Simulation summary

[r2SCAN+rVV10] NaBePdBr5 (space group Pm, no. 6): total (electronic + ionic) dielectric constant = 6
[r²SCAN] BiCuO2 (space group P21/m, no. 11): total (electronic + ionic) dielectric constant = 26
[r2SCAN+D4] AsPS3 (space group C2): total (electronic + ionic) dielectric constant = 8
[r²SCAN] NaAgSc2S4 (space group C2/m, no. 12): total (electronic + ionic) dielectric constant = 22